| Compound | Space group | Theory | Cell volume [Å³] | Number of formula units Z |
|---|---|---|---|---|
| InGaPSb | Cm | SevenNet-l3i5 (machine-learned potential) | 671.3 | 6 |